optPBE-vdW predicts that Zn2SbNi3O8 (space group R-3m) (remark: not the ground state) has a volume of the unit cell (hexagonal axes) of 467.5 Å³ and a number of formula units Z of 3. DFT-r2SCAN predicts that scheelite-type RbIO₄ has a cell volume (Z = 4) of 457.2 Å³ and a volume per atom of 19.05 Å³. r2SCAN+rVV10 predicts that Hg₂CdZnSe₄ (space group P4̄2m, no. 111) has a unit cell volume of 216.4 Å³, a number of formula units Z of 1 and a volume per atom of 27.05 Å³. DFT-PBE predicts that Mn₆IrPt (space group P6̄m2, no. 187) has a unit cell volume (8 atoms) of 94.86 Å³. GFN1-xTB (tight binding) gives In3Al3NP5 (space group P3m1) a volume of the unit cell of 267.9 Å³ and a number of formula units Z of 1. DFT-PBE gives PtPdSi2 (space group Pmn21) a cell volume (Z = 2) of 122.1 Å³. DFT-PBEsol gives Mn₂Fe₂CoNi₃ (space group P4mm, no. 99) a cell volume of 83.58 Å³ and a number of formula units Z of 1. DFT-r2SCAN gives Pt₂CuAl (space group Cmmm, no. 65) a conventional cell volume of 110.4 Å³, a number of atoms in the cell of 8 and a volume per atom of 13.80 Å³. MACE-MPA-0 (machine-learned potential) predicts that ordered PbS₀.₂₅Te₀.₇₅ (space group Pm, no. 6) has a volume of the unit cell (8 atoms) of 271.3 Å³ and a volume per atom of 33.91 Å³. DFT-r2SCAN gives Fe₂Co₃Ge (space group P3̄m1, no. 164) a cell volume (12 atoms) of 138.7 Å³. DFT (LDA) predicts that SrCuAs (space group P63/mmc) has a volume of the conventional unit cell (Z = 2) of 126.0 Å³ and a volume per atom of 21.01 Å³. PET-OMat-S (machine-learned potential) predicts that HfTi3O8 (space group Immm) has a volume of the conventional unit cell of 268.7 Å³, a number of formula units Z of 2 and a volume per atom of 11.19 Å³. r2SCAN+U+rVV10 predicts that MgVO₃ (space group Cmcm, no. 63) has a unit cell volume of 276.0 Å³ and a number of formula units Z of 4. rVV10 predicts that InGaBr6 (space group C2) has a cell volume of 479.8 Å³ and a number of formula units Z of 2. DFT-r2SCAN gives Sc₃BiAs (space group P4/nmm, no. 129) a unit cell volume (10 atoms) of 230.4 Å³ and a volume per atom of 23.04 Å³. DFT-r2SCAN predicts that BaPd₅Al₃ (space group Cmcm, no. 63) has a conventional cell volume of 680.8 Å³ and a number of formula units Z of 4. DFT-HSE06 gives CaPbSn₂Te₄ (space group P2/m, no. 10) a conventional cell volume (Z = 1) of 264.7 Å³. r2SCAN+rVV10 gives ordered Ba₀.₅Ca₀.₅O₂ (space group C2/m, no. 12) a unit cell volume of 176.5 Å³ and a number of atoms in the cell of 12. DFT-r2SCAN gives HfCuGe (space group P6₃/mmc, no. 194) a unit cell volume (Z = 2) of 95.15 Å³. DFT-r2SCAN gives CsKHfO₃ (space group I4mm, no. 107) a volume of the conventional unit cell of 227.6 Å³, a number of formula units Z of 2 and a volume per atom of 18.97 Å³. r2SCAN0+SOC gives Ba₂TlVO₆ (space group I4/m, no. 87) (remark: doubtful) a volume of the conventional unit cell of 271.6 Å³, a number of formula units Z of 2 and a volume per atom of 13.58 Å³. MACE-MPA-0 (machine-learned potential) gives hcp Mg a unit cell volume of 45.51 Å³ and a number of atoms in the cell of 2. r2SCAN+rVV10 predicts that HfNb₂Te₆ (space group C2/m, no. 12) has a volume of the unit cell (18 atoms) of 503.6 Å³. CHGNet 0.3.0 (machine-learned potential) gives Mg3SeTe2 (space group Imm2) a unit-cell volume (12 atoms) of 383.0 Å³.